Calculated properties

Formula, Symmetry, Functional, Result
BaSn, Cmcm, PBEsol, λ × mean-squared phonon energy 18 meV²; ω_log 8.1 meV; thermodynamic critical field Hc at 0 K 0 mT
MoPd4Pt4, "I4/mmm, #139", PBEsol, λ × mean-squared phonon energy 64 meV²; ω_log 14.8 meV
ThB6 (thorium hexaboride), "Pm-3m, #221", PBEsol, λ × mean-squared phonon energy 1120 meV²; ω_log 28.8 meV
Lu2Mg2Ru, "I4/mmm, #139", PBEsol, λ × mean-squared phonon energy 78 meV²; ω_log 15.0 meV
YPt5Al2, I4/mmm, PBEsol, λ × mean-squared phonon energy 46 meV²; ω_log 12.3 meV
BaPd3Tl2, "P6mm, #183", PBEsol, λ × mean-squared phonon energy 22 meV²; ω_log 7.6 meV
Pt5CdSb, "P4/mmm, #123", PBEsol, λ × mean-squared phonon energy 34 meV²; ω_log 10.1 meV
PtHg, P4/mmm, PBEsol, λ × mean-squared phonon energy 15 meV²; ω_log 8.5 meV
ZrZnGa2, "P4/mmm, #123", PBEsol, λ × mean-squared phonon energy 94 meV²; ω_log 18.3 meV